First-principles data

crystal & symmetry & method & result \\
\hline
RbTlMgF4 & I4mm & DFT (r2SCAN) & r.m.s. amplitude of thermal vibration of Rb along the c-axis at T = 298 K 0.124 Å; root-mean-square displacement of rubidium perpendicular to the c axis at 298 K 0.120 Å; r.m.s. amplitude of thermal vibration of Tl along the c-axis at T = 298 K 0.128 Å; root-mean-square displacement of thallium perpendicular to the c axis at 298 K 0.135 Å; r.m.s. amplitude of thermal vibration of Mg along the c-axis at T = 298 K 0.104 Å; root-mean-square displacement of magnesium perpendicular to the c axis at 298 K 0.090 Å \\
Ag2ZnSiTe4 & I-42m & r2SCAN+rVV10 & r.m.s. amplitude of thermal vibration of Ag along the c-axis at T = 298 K 0.166 Å; root-mean-square displacement of silver perpendicular to the c axis at 298 K 0.184 Å; r.m.s. amplitude of thermal vibration of Zn along the c-axis at T = 298 K 0.148 Å; root-mean-square displacement of zinc perpendicular to the c axis at 298 K 0.140 Å; r.m.s. amplitude of thermal vibration of Si along the c-axis at T = 298 K 0.112 Å; root-mean-square displacement of silicon perpendicular to the c axis at 298 K 0.111 Å \\
Sc4N2Se3 & C2/m & DFT (r2SCAN) & u$_{rms}$(Sc) along a at 298 K 0.079 Å; rms displacement of Sc along the b axis at 298 K 0.074 Å; r.m.s. amplitude of thermal vibration of Sc along the c-axis at T = 298 K 0.077 Å; u$_{rms}$(N) along a at 298 K 0.086 Å; rms displacement of N along the b axis at 298 K 0.076 Å; r.m.s. amplitude of thermal vibration of N along the c-axis at T = 298 K 0.080 Å \\
MgCoO$_{2}$ & P2$_{1}$/m & r2SCAN+U & u$_{rms}$(O) along a at 298 K 0.068 Å; rms displacement of O along the b axis at 298 K 0.068 Å; r.m.s. amplitude of thermal vibration of O along the c-axis at T = 298 K 0.068 Å \\
Mg$_{3}$HgO$_{4}$ & Cmmm & DFT (r2SCAN) & u$_{rms}$(O) along a at 298 K 0.082 Å; rms displacement of O along the b axis at 298 K 0.085 Å; r.m.s. amplitude of thermal vibration of O along the c-axis at T = 298 K 0.081 Å \\
Y$_{2}$CSe & R$\bar{3}$m & DFT (r2SCAN) & r.m.s. amplitude of thermal vibration of Y along the c-axis at T = 298 K 0.067 Å; root-mean-square displacement of yttrium perpendicular to the c axis at 298 K 0.071 Å; r.m.s. amplitude of thermal vibration of C along the c-axis at T = 298 K 0.082 Å; root-mean-square displacement of carbon perpendicular to the c axis at 298 K 0.083 Å; r.m.s. amplitude of thermal vibration of Se along the c-axis at T = 298 K 0.069 Å; root-mean-square displacement of selenium perpendicular to the c axis at 298 K 0.074 Å \\
Cu$_{2}$GeS$_{3}$ & Cmc2$_{1}$ & DFT (r2SCAN) & u$_{rms}$(S) along a at 298 K 0.090 Å; rms displacement of S along the b axis at 298 K 0.090 Å; r.m.s. amplitude of thermal vibration of S along the c-axis at T = 298 K 0.091 Å \\
MgGeP$_{2}$ & P$\bar{4}$m2 & DFT (r2SCAN) & r.m.s. amplitude of thermal vibration of Mg along the c-axis at T = 298 K 0.097 Å; root-mean-square displacement of magnesium perpendicular to the c axis at 298 K 0.107 Å; r.m.s. amplitude of thermal vibration of Ge along the c-axis at T = 298 K 0.089 Å; root-mean-square displacement of germanium perpendicular to the c axis at 298 K 0.087 Å; r.m.s. amplitude of thermal vibration of P along the c-axis at T = 298 K 0.087 Å; root-mean-square displacement of phosphorus perpendicular to the c axis at 298 K 0.094 Å \\
L10 TiGa & - & DFT (r2SCAN) & r.m.s. amplitude of thermal vibration of Ti along the c-axis at T = 298 K 0.074 Å; root-mean-square displacement of titanium perpendicular to the c axis at 298 K 0.070 Å; r.m.s. amplitude of thermal vibration of Ga along the c-axis at T = 298 K 0.066 Å; root-mean-square displacement of gallium perpendicular to the c axis at 298 K 0.079 Å \\
CuZnSnO$_{4}$ & Imma & DFT (r2SCAN) & u$_{rms}$(Sn) along a at 298 K 0.068 Å; rms displacement of Sn along the b axis at 298 K 0.053 Å; r.m.s. amplitude of thermal vibration of Sn along the c-axis at T = 298 K 0.065 Å; u$_{rms}$(O) along a at 298 K 0.075 Å; rms displacement of O along the b axis at 298 K 0.071 Å; r.m.s. amplitude of thermal vibration of O along the c-axis at T = 298 K 0.082 Å \\
NaLaCoWO6 & P21 & r2SCAN+U & u$_{rms}$(O) along a at 298 K 0.087 Å; rms displacement of O along the b axis at 298 K 0.092 Å; r.m.s. amplitude of thermal vibration of O along the c-axis at T = 298 K 0.089 Å \\
Bi$_{10}$Mo$_{3}$O$_{24}$ & C2 & DFT (r2SCAN) & u$_{rms}$(Bi) along a at 298 K 0.094 Å; rms displacement of Bi along the b axis at 298 K 0.092 Å; r.m.s. amplitude of thermal vibration of Bi along the c-axis at T = 298 K 0.097 Å; u$_{rms}$(Mo) along a at 298 K 0.111 Å; rms displacement of Mo along the b axis at 298 K 0.106 Å; r.m.s. amplitude of thermal vibration of Mo along the c-axis at T = 298 K 0.090 Å \\